Computed values

the HfNi2Ga/InGaAs2(001) interface was studied in DFT-r2SCAN, where its energy per unit interface area equals 0.59 J m-2.

Ga4Al2PSb5 (space group P3m1, trigonal) was studied in DFT-PBEsol, where its shear modulus (VRH average) equals 31.21 GPa, its Young's modulus E in the Hill approximation equals 79.00 GPa, its C11 equals 101.7 GPa, its C12 equals 38.71 GPa, its C13 equals 26.25 GPa and its C33 equals 120.3 GPa.

Within r2SCAN+rVV10, a (121) slab of Al5As3Se3 (space group Pmm2, orthorhombic) is found to have a surface formation energy of 0.92 J m-2.

As2S3(010) covered by MoP2(111) was studied in r2SCAN+rVV10, where its shortest interatomic distance across the interface equals 2.43 angstrom and its dipole potential step across the interface equals 0.02 eV.

Within DFT-PBEsol, a (110)-oriented film of PdNi4 (~8 Å thick ({210} of the parent cubic lattice), outermost Ni replaced by Fe) is found to have a net magnetization of 1.10 μB per atom.

Within DFT-HSE06, K4NiPd3O8 (space group C2/m, monoclinic) is found to have a maximum absolute local magnetic moment on Ni (atomic-sphere integration) of 1.71 μB.

K3Ir2O6 (space group R-3, rhombohedral) was studied in r2SCAN shifted to the HSE06 gap, where its E_onset (direct absorption, α = 10/μm) equals 1.05 eV and its ideal PCE at 0.5 μm absorber thickness (direct transitions only) equals 30.2 %.

Within DFT-r2SCAN, gamma-Au5Zn8 is found to have a R(450 nm) of 69 %, a R(550 nm) of 72 %, a R(633 nm) of 71 % and a R(650 nm) of 71 %.

Within DFT-r2SCAN, the Ru 3d core level of Y13Ru2 (space group P-1) (reference: ruthenium, in space group 194) is found to have a Fermi-referenced EB of 279.20 eV, a core-level shift of -0.80 eV, an initial-state component of the XPS chemical shift of -1.15 eV and a screening contribution to ΔEB of 0.35 eV.

A substitutional P impurity at the Si site (P_Si) in stannite Cu2HgSiTe4 (space group I-42m, tetragonal) was studied in DFT-HSE06, where its ZPL energy for hole capture by the 0 charge state equals 0.65 eV, its relaxation energy E_rel (hole capture, initial charge 0) equals 0.20 eV and its mean phonon energy Eph for capture of a hole by the 0 charge state equals 13 meV.

RbCuSbCl6 (space group P1, triclinic) was studied in r2SCAN+rVV10 shifted to the HSE06 gap, where its n∞ equals 1.93, its ion-clamped dielectric constant equals 3.72, its RI at 589 nm equals 2.01, its zero-frequency electronic birefringence Δn(0) equals 0.158, its optical anisotropy Δn (589 nm) equals 0.210 and its E_onset (direct absorption, α = 1/μm) equals 2.66 eV.

C8H22I6N2 (space group P-1, triclinic) was studied in r2SCAN+rVV10, where its splitting of the top two valence bands equals 0.03 eV.

ordered K1.5Na0.5PaSe3 (space group C2/m, monoclinic) was studied in r2SCAN+rVV10 shifted to the HSE06 gap, where its calculated absorption onset relative to the band gap equals 0.06 eV, its E_onset (direct absorption, α = 10/μm) equals 4.18 eV, its 589 nm absorption coefficient due to k-conserving transitions equals 0.00 per μm and its ideal PCE at 0.5 μm absorber thickness (direct transitions only) equals 15.0 %.

Within rev-vdW-DF2, VPtS4 (space group P2/m, monoclinic) is found to have a net magnetization of 0.17 μB per atom.

Ca2PdPt3Si4 (space group P-4m2, tetragonal) was studied in DFT-r2SCAN, where its Pd 4d orbital occupancy per atom equals 9.3, its barycentre of the filled part of the Pd 4d band referenced to the Fermi energy equals -3.99 eV, its Pt 5d orbital occupancy per atom equals 9.0, its barycentre of the filled part of the Pt 5d band referenced to the Fermi energy equals -4.45 eV, its Si 3p orbital occupancy per atom equals 3.0 and its barycentre of the filled part of the Si 3p band referenced to the Fermi energy equals -3.93 eV.

Within r2SCAN+rVV10, CuBSe2(103) covered by Ir(111) is found to have a shortest interatomic distance across the interface of 2.07 angstrom and a dipole potential step across the interface of 0.04 eV.